First-principles data

Ba2HfO2S2 in I4/mmm, tetragonal was studied in r2SCAN, where its lattice vibrational entropy at 50 K equals 23.1 J/(mol K), its lattice vibrational entropy at 100 K equals 70.0 J/(mol K), its lattice vibrational entropy at 200 K equals 152.6 J/(mol K), its lattice vibrational entropy at 298 K equals 212.8 J/(mol K), its lattice vibrational entropy at 600 K equals 327.6 J/(mol K) and its lattice vibrational entropy at 1000 K equals 415.8 J/(mol K).
Co2Zn2Ge in P-3m1 was studied in PBEsol+DMFT, where its γel equals 7.775 mJ/(mol K²).
NiGeS2 in P4/nmm was studied in PBEsol+DMFT, where its γel equals 3.564 mJ/(mol K²).
Within PBEsol+DMFT, the Pd-Ni compound PdNi7 in P-6m2, hexagonal is found to have a γel of 225.52 mJ/(mol K²).
the Zr-Ru-Ga compound Zr3Ru2Ga4 in C2/m, monoclinic was studied in r2SCAN, where its energy above the ground-state hull equals 91 meV/atom, its cohesive energy of the solid equals 5.15 eV/atom, its density of states at the Fermi energy equals 0.65 per eV per atom, its unrenormalised electronic heat capacity coefficient equals 13.86 mJ/(mol K²) and its theoretical density equals 7.96 g/cm^3.
Within PBEsol+DMFT, the (110) surface plane of Rh-Pd-Ga compound RhPdGa in I4mm, tetragonal (12.3 Å film) is found to have a γel of 4.506 mJ/(mol K²).
Cu2Si2AsP3 in C2 was studied in r2SCAN, where its CV at 50 K equals 37.6 J/(mol K), its CV at 100 K equals 88.0 J/(mol K), its CV at 200 K equals 148.0 J/(mol K), its CV at 298 K equals 172.8 J/(mol K), its CV at 600 K equals 192.0 J/(mol K) and its CV at 1000 K equals 196.8 J/(mol K).
Within r2SCAN, the La-Cu-Zn compound LaCu6Zn6 in Immm, orthorhombic is found to have an energy above the ground-state hull of 52 meV/atom, a cohesive energy of the solid of 2.94 eV/atom, a density of states at the Fermi energy of 0.42 per eV per atom, an unrenormalised electronic heat capacity coefficient of 12.9 mJ/(mol K²) and a theoretical density of 8.05 g/cm^3.
Within r2SCAN+rVV10, SiYBOxNy glass (Si:Y:B = 52:28:20, O:N = 52:48) (remark: a learned potential made the glass) is found to have a lattice vibrational entropy at 300 K of 1.72 k_B per atom and an E_ZPE of 100 meV/atom.
the Nd-Ni-In compound Nd4Ni7In8 in Cmmm, orthorhombic was studied in r2SCAN, where its energy above the ground-state hull equals 4 meV/atom, its density of states at the Fermi energy equals 0.50 per eV per atom, its unrenormalised electronic heat capacity coefficient equals 22.4 mJ/(mol K²) and its theoretical density equals 8.35 g/cm^3.
Within r2SCAN, the Co-Ni-Ir compound CoNi3Ir2 in Fddd, orthorhombic is found to have an energy above the ground-state hull of 43 meV/atom, a cohesive energy of the solid of 5.47 eV/atom, a density of states at the Fermi energy of 0.94 per eV per atom, an unrenormalised electronic heat capacity coefficient of 13.26 mJ/(mol K²), a theoretical density of 14.28 g/cm^3 and an E_form (SOC) of 0.012 eV/atom.
the cesium yttrium protactinium selenide Cs3Y2PaSe6 in C2/m, monoclinic was studied in r2SCAN+rVV10, where its energy above the ground-state hull equals 16 meV/atom, its cohesive energy of the solid equals 4.71 eV/atom, its density of states at the Fermi energy equals 0.49 per eV per atom, its unrenormalised electronic heat capacity coefficient equals 13.9 mJ/(mol K²), its theoretical density equals 5.51 g/cm^3 and its E_form (SOC) equals -1.866 eV/atom.
Within PBEsol+DMFT, TiNi2Si6 in P-3m1 is found to have a γel of 10.323 mJ/(mol K²).
Fe3OF5 in C2/m, monoclinic was studied in r2SCAN+U, where its CV at 50 K equals 27.9 J/(mol K), its CV at 100 K equals 87.3 J/(mol K), its CV at 200 K equals 159.3 J/(mol K), its CV at 298 K equals 189.0 J/(mol K), its CV at 600 K equals 214.2 J/(mol K) and its CV at 1000 K equals 220.5 J/(mol K).
the W-Mo-Fe compound WMo3Fe8 in P3m1, trigonal was studied in r2SCAN, where its energy above the ground-state hull equals 140 meV/atom, its cohesive energy of the solid equals 5.04 eV/atom, its density of states at the Fermi energy equals 0.69 per eV per atom, its unrenormalised electronic heat capacity coefficient equals 19.4 mJ/(mol K²), its theoretical density equals 9.78 g/cm^3 and its E_form (SOC) equals 0.141 eV/atom.
the chromium nitride Cr2N in P63/mmc, hexagonal was studied in PBEsol+DMFT, where its γel equals 12.195 mJ/(mol K²).